Calculated properties

formula & symmetry & theory & result \\
\hline
Be2CON2 & R-3m & r2SCAN+rVV10 & calculated Eg (direct) 3.54 eV \\
BiLi2CsI6 & R-3 & HSE06 & calculated Eg (direct) 3.78 eV; calculated E_gap with SO coupling 2.52 eV; calculated smallest direct gap including spin–orbit coupling (SOC) 2.62 eV \\
C15H22O & P21 & HSE06 & calculated Eg (direct) 4.66 eV; calculated E_gap with SO coupling 4.66 eV \\
ordered RbAuSe0.5S0.5 & Amm2 & HSE06 & calculated Eg (direct) 3.07 eV; calculated E_gap with SO coupling 2.66 eV; calculated smallest direct gap including spin–orbit coupling (SOC) 2.95 eV \\
PdBaCl5 & Immm & r2SCAN+rVV10 & calculated Eg (direct) 0.35 eV \\
ScAsTe3 & R3m & HSE06+D3 & calculated Eg (direct) 1.00 eV; density ρ 6.25 g/cm³; energy relative to the most stable decomposition products 17 meV atom⁻¹ \\
NiCaSi2O6 & C2/c & r2SCANh & calculated Eg (direct) 5.32 eV; density ρ 3.84 g/cm³; energy relative to the most stable decomposition products -14 meV atom⁻¹ \\
K2MgZr2Se6 & C2/m & HSE06 & calculated Eg (direct) 2.40 eV; calculated E_gap with SO coupling 1.70 eV; calculated smallest direct gap including spin–orbit coupling (SOC) 2.25 eV \\
Ra3Sc2O5F2 & I4/mmm & HSE06 & calculated Eg (direct) 5.07 eV; calculated E_gap with SO coupling 4.84 eV; calculated smallest direct gap including spin–orbit coupling (SOC) 5.01 eV \\
Fr2LiCmBr6 & Fm-3m & HSE06 & calculated Eg (direct) 5.27 eV; calculated E_gap with SO coupling 4.95 eV \\
o'-P2O5 & - & GW (G0W0 from r2SCAN) & calculated Eg (direct) 9.41 eV; quasiparticle residue at the top of the valence band 0.81; quasiparticle residue at the bottom of the conduction band 0.86 \\
MnKCl3 & Pnma & r2SCAN+U & calculated Eg (direct) 4.83 eV \\